Simulation summary

With Meep, on r2SCAN+rVV10, we obtain for Ba3Cd2Bi2Sb2 (C2/m) a WGP extinction ratio at 248 nm of 22.0 dB and a wire grid polarizer transmission (248 nm) of 45 %.
With Meep, on r2SCAN, we obtain for β-PbO (Pbcm) (gap: own, wavelength: 248, period: 100, width: 30, height: 150) a WGP extinction ratio at 248 nm of 32.6 dB and a wire grid polarizer transmission (248 nm) of 44 %.
With Meep, on r2SCAN with the gap of HSE06, we obtain for Rb3Ag3Bi2 (R-3m) a WGP extinction ratio at 248 nm of 16.4 dB and a wire grid polarizer transmission (248 nm) of 40 %.
Calculations on Mg8V5O16 (P1) with Meep, on r2SCAN with the gap of HSE06 yield a WGP extinction ratio at 248 nm of 7.7 dB and a wire grid polarizer transmission (248 nm) of 73 %.